DFT results

r2SCAN+U shifted to the HSE06 gap gives InTiF6 in P-1 a refractive index extrapolated to infinite wavelength of 1.50, an electronic part of the relative permittivity (εel) of 2.24, a refractive index at 589 nm of 1.51, a Δn (long-wavelength limit) of 0.011, a 589 nm birefringence of 0.012 and an Abbe number (νd) of 48.

DFT (r2SCAN) gives FeAs in P63/mmc a mean Fe Bader volume of 10.9 Å^3 and a mean As Bader volume of 19.2 Å^3.

r2SCAN+SOC predicts that cubic francium lanthanum fluoride (FrLa3F10) in No. 225 has a valence-band spin-splitting energy of 0.00 meV, a valence-band spin-splitting coefficient α of 0.00 eV Å, a conduction-band spin splitting of 0.00 meV and a linear spin-splitting coefficient of the conduction band of 0.00 eV Å.

HSE06+SOC gives mobile holes (h⁺) in orthorhombic palladium silver sulfide (PdAg2S) in No. 63 a 900 K Seebeck coefficient when doped to 1e+18 carriers per cubic centimeter of 0 μV K⁻¹, a 900 K Seebeck coefficient when doped to 1e+19 carriers per cubic centimeter of 1 μV K⁻¹, a 900 K Seebeck coefficient when doped to 1e+20 carriers per cubic centimeter of 2 μV K⁻¹ and a 900 K Seebeck coefficient when doped to 1e+21 carriers per cubic centimeter of 17 μV K⁻¹.

r2SCAN+rVV10 predicts that monoclinic rubidium cadmium bromide (Rb2CdBr4) in No. 11 has an electron effective mass of 0.44 m_0.

DFT (r2SCAN) gives the (101) surface plane of tetragonal Zr-Ta-Al compound ZrTa2Al4 in No. 139 a work function φ of 4.56 eV.

r2SCAN+rVV10 with HSE06 band edges predicts that the I-4 ZnIn2Te4(100)/I-42d MgSiAs2(101) heterointerface has a valence band step from the substrate to the film of 0.02 eV and a conduction band step from the substrate to the film of -0.29 eV.

DFT (r2SCAN) predicts that tetragonal ruthenium indium silicide (Ru5InSi4) in No. 123 has an electric field gradient (EFG) Vzz at indium nuclei of -2.45 ×10²¹ V/m², an electric field gradient asymmetry η at the indium nucleus of 0.00, a magnitude of the In quadrupole coupling constant of 45.8 MHz and a highest nuclear quadrupole resonance frequency of indium of 7.63 MHz.

HSEsol predicts that trigonal Zr-Pd-Li-Al compound Zr2PdLi3Al2 in No. 156 (at the lattice parameters of Zr2PdCu3Al2) has a DOS within ~0.2 eV of EF of 0.480 states/eV per atom.

r2SCAN+rVV10 predicts that tetragonal Cs3Cd2Br5Cl2 in No. 139 has an energy above the convex hull of 31 meV per atom, an atomisation energy per atom of 2.92 eV per atom and a ρ of 4.34 g cm⁻³.

hybrid DFT (HSE06) predicts that the Hf–vacancy complex (Hf_Si–V_Si) in α-quartz silica in No. 154 (remark: Hf_Si–v_Si can rearrange into a lower defect) has an association energy for neutral pair from neutral constituents (positive = bound) of 2.41 eV.

r2SCAN+rVV10 gives rhombohedral boron monoselenide in No. 160 a nearest-neighbour spacing d(B–B) of 1.71 Å and a dNN(B–Se) of 2.09 Å.